Computed values

[DFT-r2SCAN] BBi₃Zr₅ in P6₃/mcm, #193: unit cell volume (Z = 2) = 383.2 Å³, volume per atom = 21.29 Å³
[DFT-r2SCAN] CuIr₃ in P6̄m2, #187: volume of the unit cell = 54.92 Å³, number of formula units Z = 1